DFT results

Formula, Symmetry, Case, Functional, Result
SrZn2In2, I4/mmm, -, r2SCAN, width of the hyperbolic region 0.00 eV; mean imaginary part of the interband dielectric function from 800 to 2500 nm 19
Nb2W2Mo3, C2/m, -, r2SCAN, width of the hyperbolic region 0.00 eV; mean imaginary part of the interband dielectric function from 800 to 2500 nm 36
NaAuF2, P6_3/mmc, -, r2SCAN+rVV10, formation energy from the elements -1.7 eV atom⁻¹
Zr4PdPt3, Pm, -, r2SCAN, Zr 4d PDOS per atom integrated over occupied states 2.9; occupied Zr 4d band centre relative to EF -2.64 eV; Pd 4d PDOS per atom integrated over occupied states 9.2; occupied Pd 4d band centre relative to EF -3.91 eV; Pt 5d PDOS per atom integrated over occupied states 8.8; occupied Pt 5d band centre relative to EF -4.15 eV
RbHf2Br9, P2/c, temperature: 300 K, r2SCAN+rVV10, cutoff frequency for 50% of the phonon heat transport 18 1/cm; cutoff frequency for 90% of the phonon heat transport 159 1/cm
HfSnSi2O7, C2, "hydrogen in an interstitial position, at the defect's most favorable μ limit", r2SCAN with HSE06 band edges, E_form at the VBM (q = +1) -0.46 eV; E_form at the VBM (q = -1) 3.51 eV
Na2SrCoO4, I-4, -, r2SCAN+U, average volume per atom 13 Å3/atom
RbAgC2N2, R-3m, -, PBEsol, bulk modulus B0 11 GPa
TaGa, Cmcm, -, HSE12, calculated Eg 0.0 eV
Cu2HgI3Cl, Cm, -, HSE06, calculated smallest valence-to-conduction band separation at the same k-point 1.47 eV; calculated band gap with SOC 1.31 eV; calculated lowest direct energy gap with spin–orbit effects 1.31 eV
BaPt3Ge2, C2/m, -, r2SCAN, total DOS at the Fermi energy calculated with SOC 0.41 per eV per atom
CaTi3Bi4, Fmmm, -, r2SCAN, interband contribution to ε2 at 0.5 eV 14; interband contribution to ε2 at 0.75 eV 18; interband contribution to ε2 at 1 eV 31; interband contribution to ε2 at 1.25 eV 37; interband contribution to ε2 at 1.5 eV 30; interband contribution to ε2 at 2 eV 20
Ni4BiAs3, Cmcm, -, r2SCAN, average volume per atom 15 Å3/atom
Y8AuSe4S3, R-3m, -, r2SCAN, calculated band gap with SOC 0.00 eV
AlN, P4_2/mnm, "ε_[110] = +1.5%, uniaxial", PET-MAD-S 1.6 (machine-learned potential), elastic strain energy 2.196 meV atom⁻¹; uniaxial stress (tension positive) 4.379 GPa
Ca2Cu2Sn, C2/c, -, r2SCAN, real permittivity ε′ at 633 nm -7.0; imaginary part of the dielectric function at 633 nm 19